According to DFT-HSE06, Hg substituting for Ga in Cu2Ga2S3Te (C2) (1 in 8) has a calculated largest energy gap near the Fermi level of 1.513 eV and a calculated HOMO-LUMO gap of 0.000 eV.